Calculated properties

Compound  Symmetry  Theory  Remark  Result
Hf-V-Ru compound HfV4Ru5  P4/mmm  r2SCAN  -  energy above hull (E_hull) 68 meV atom⁻¹; cohesive energy (E_coh) 6.02 eV/atom; N(E_F) 0.92 per eV per atom; γ_bare 21.6 mJ/(mol K²); crystal density 10.43 g/cc; formation enthalpy with spin-orbit coupling -0.368 eV/atom
zirconium iron silicide (Zr2Fe3Si)  P63/mmc  r2SCAN  -  energy above hull (E_hull) 0.0 meV atom⁻¹; cohesive energy (E_coh) 5.46 eV/atom; N(E_F) 0.43 per eV per atom; γ_bare 6.12 mJ/(mol K²); crystal density 7.15 g/cc
Y-Ir-Pd compound Y3Ir2Pd  Cmmm  r2SCAN  -  energy above hull (E_hull) 7 meV atom⁻¹; cohesive energy (E_coh) 6.01 eV/atom; N(E_F) 0.38 per eV per atom; γ_bare 5.34 mJ/(mol K²); crystal density 10.3 g/cc; formation enthalpy with spin-orbit coupling -0.875 eV/atom
zirconium titanium zinc carbide (Zr2Ti4Zn3C3)  C2/c  r2SCAN  -  energy above hull (E_hull) 2 meV atom⁻¹; cohesive energy (E_coh) 5.48 eV/atom; N(E_F) 0.50 per eV per atom; γ_bare 14.3 mJ/(mol K²); crystal density 5.89 g/cc
NiICl4  C2/c  r²SCAN+U+rVV10  -  energy above hull (E_hull) 126 meV atom⁻¹; N(E_F) 0.17 per eV per atom; γ_bare 2.40 mJ/(mol K²); crystal density 3.44 g/cc; formation enthalpy with spin-orbit coupling -0.525 eV/atom
thallium cerium iron sulfide (TlCeFeS3)  Cmcm  r²SCAN+rVV10  -  energy above hull (E_hull) 66 meV atom⁻¹; cohesive energy (E_coh) 4.72 eV/atom; N(E_F) 0.18 per eV per atom; γ_bare 2.64 mJ/(mol K²); crystal density 5.48 g/cc; formation enthalpy with spin-orbit coupling -1.219 eV/atom
Sc-Mg-Rh compound Sc4Mg3Rh  P4/mmm  r2SCAN  -  energy above hull (E_hull) 16 meV atom⁻¹; cohesive energy (E_coh) 3.62 eV/atom; N(E_F) 0.79 per eV per atom; γ_bare 14.80 mJ/(mol K²); crystal density 3.42 g/cc
V6ReOs  P4/mmm  r2SCAN  -  energy above hull (E_hull) 5 meV atom⁻¹; cohesive energy (E_coh) 5.83 eV/atom; N(E_F) 0.65 per eV per atom; γ_bare 12.24 mJ/(mol K²); crystal density 10.61 g/cc; formation enthalpy with spin-orbit coupling -0.364 eV/atom
HoPtSi  Pnma  r2SCAN  4f levels left out  energy above hull (E_hull) 8 meV atom⁻¹; N(E_F) 0.40 per eV per atom; γ_bare 2.85 mJ/(mol K²); crystal density 11.74 g/cc; formation enthalpy with spin-orbit coupling -1.288 eV/atom
Ba-Sr-Ni-Sn compound BaSrNi4Sn2  P-6m2  r2SCAN  -  energy above hull (E_hull) 102 meV atom⁻¹; cohesive energy (E_coh) 3.93 eV/atom; N(E_F) 0.66 per eV per atom; γ_bare 12.56 mJ/(mol K²); crystal density 6.46 g/cc; formation enthalpy with spin-orbit coupling -0.309 eV/atom
Nb-Cr-Rh compound Nb6CrRh  I4/mmm  r2SCAN  -  energy above hull (E_hull) 109 meV atom⁻¹; cohesive energy (E_coh) 6.00 eV/atom; N(E_F) 0.69 per eV per atom; γ_bare 12.96 mJ/(mol K²); crystal density 8.87 g/cc
Mg6PtIn  R-3m  r2SCAN  -  energy above hull (E_hull) 73 meV atom⁻¹; cohesive energy (E_coh) 2.59 eV/atom; N(E_F) 0.29 per eV per atom; γ_bare 5.44 mJ/(mol K²); crystal density 4.87 g/cc; formation enthalpy with spin-orbit coupling -0.285 eV/atom
samarium cobalt antimonide (SmCoSb2)  P4/nmm  r2SCAN  -  energy above hull (E_hull) 88 meV atom⁻¹; N(E_F) 0.39 per eV per atom; γ_bare 3.64 mJ/(mol K²); crystal density 8.16 g/cc; total magnetic moment μ_tot excluding 4f electrons 0.00 μB per formula unit; formation enthalpy with spin-orbit coupling -0.675 eV/atom
ScMnC2  P63/mmc  r2SCAN  -  energy above hull (E_hull) 6 meV atom⁻¹; cohesive energy (E_coh) 6.00 eV/atom; N(E_F) 0.28 per eV per atom; γ_bare 2.60 mJ/(mol K²); crystal density 4.84 g/cc
V-Ni compound VNi  P4/mmm  r2SCAN  -  energy above hull (E_hull) 22 meV atom⁻¹; cohesive energy (E_coh) 4.84 eV/atom; N(E_F) 0.86 per eV per atom; γ_bare 4.08 mJ/(mol K²); crystal density 7.86 g/cc
SrNi2Si2  Fddd  r2SCAN  -  energy above hull (E_hull) 34 meV atom⁻¹; cohesive energy (E_coh) 4.64 eV/atom; N(E_F) 0.58 per eV per atom; γ_bare 6.80 mJ/(mol K²); crystal density 5.01 g/cc